Computed values

DFT (r2SCAN) gives Y$_{13}$Rh$_{4}$Sb$_{9}$Te$_{4}$ (R3, no. 146) a D$_{calc}$ of 6.34 g/cc, an energy above the convex hull of competing phases of 21 meV/atom, an E$_{coh}$ of 4.91 eV atom⁻¹ and a DOS at the Fermi level of 0.13 per eV per atom. DD-RSH-CAM with spin-orbit coupling predicts that CsSiBS$_{4}$ (I$\bar{4}$, no. 82) has a calculated DD-RSH-CAM direct–fundamental gap difference E$_{g}$,dir − E$_{g}$ of 0.42 eV. PET-OMat-S+D3(BJ) (machine-learned potential) predicts that a sheet of AgCuI2 (P21/m) (2 layers) has a cleavage energy E$_{cl}$ of 0.38 J m⁻². r2SCAN+rVV10 with independent particles and HSE06's gap, where absorption reaches 1 per μm predicts that RbCdSb (P$\bar{6}$m2, no. 187) (remark: by direct transitions alone, 0.15 eV above the indirect gap) has a photon energy at α = 1 × 10⁴ cm⁻¹ of 0.77 eV.